Computed values

La$_{2}$ScPd$_{2}$ (space group #127) was studied in r²SCAN, where its field gradient Vzz (La) equals -6.30 ×10²¹ V/m², its field gradient's asymmetry (La) equals 0.50, its quadrupole coupling size (La) equals 31.4 MHz, its highest NQR line (La) equals 6.55 MHz, its field gradient Vzz (Sc) equals 1.05 ×10²¹ V/m² and its field gradient's asymmetry (Sc) equals 0.00.

Within r²SCAN, Nb$_{2}$VFe (space group #123) is found to have a mean Bader charge (Nb) of 0.33 e, a mean Bader charge (V) of 0.24 e and a mean Bader charge (Fe) of -0.89 e.

ZrCu$_{2}$Sn (space group #225) was studied in PBEsol, where its volume equals 16.2 Å³/atom.

Within r²SCAN with HSE06 band edges, a Mg substitutional on Tb in Tb$_{3}$CuSnS$_{7}$ (space group #173) (defect formation energy minimized over growth conditions) (remark: further charges may be stable) is found to have a formation energy with Fermi level in mid gap of 1.15 eV.